La2Ge2Br in #166 was studied in r²SCAN+rVV10, where its formation energy equals -1.16 eV/atom.